* FeNiSb₄ (P2/m): r2SCAN meta-GGA heat of formation -0.06 eV per atom